monoclinic Pt$_7$Cu$_3$ in C2 by PET-OMat-S (machine-learned potential) → unit cell volume (Z = 2) 293.4 Å³
trigonal MgCd$_2$Te$_3$ in P3m1 by HSE → unit cell volume 208.6 Å³, number of atoms in the cell 6
trigonal SrCoO$_2$ in P3$_1$21 by LDA → unit cell volume (12 atoms) 164.2 Å³, volume per atom 13.68 Å³
AgGaSnSe4 in I-4 by r2SCAN+rVV10 → volume of the conventional unit cell (14 atoms) 370.4 Å³
tetragonal ScZrBi in I4/mmm by MACE-MPA-0 (machine-learned potential) → unit-cell volume (12 atoms) 293.3 Å³
Cd2SnSiN4 in Pmn21 by HSE → volume of the conventional unit cell (16 atoms) 216.0 Å³, volume per atom 13.50 Å³
Zr3Ni4SiGe3 in Imm2 by r²SCAN → unit cell volume 325.3 Å³, number of formula units Z 2
CsCuBr3 in P63/mmc by GGA-PBEsol (remark: doubtful) → unit cell volume 287.3 Å³, number of formula units Z 2, volume per atom 28.73 Å³
monoclinic Tl$_2$C$_2$O$_4$ in P2$_1$/c by r2SCAN+rVV10 → cell volume (16 atoms) 244.0 Å³
orthorhombic AgScSnS$_3$ in Cmcm by r²SCAN → cell volume V (Z = 4) 540.5 Å³
rhombohedral PdNiCu$_2$ in R$\bar{3}$m by r²SCAN → volume of the conventional unit cell (hexagonal axes) 146.7 Å³, number of atoms in the cell 12
rhombohedral Na$_4$ZnAs$_2$ in R$\bar{3}$m by GGA-PBEsol → unit cell volume (hexagonal axes, Z = 3) 558.2 Å³, volume per atom 26.58 Å³
Y2Ir3Ga in R-3m by PET-OMat-S (machine-learned potential) → unit cell volume (hexagonal axes) 326.5 Å³, number of atoms in the cell 18, volume per atom 18.14 Å³
orthorhombic MnPtNi$_2$ in Cmmm by GGA-PBEsol (remark: not the ground state) → cell volume V (Z = 2) 98.36 Å³, volume per atom 12.29 Å³
In2AsBr3 in P4/mmm by GGA-PBEsol → unit cell volume 174.0 Å³, number of formula units Z 1
cubic In in P4$_1$32 by r²SCAN → volume of the unit cell (20 atoms) 541.4 Å³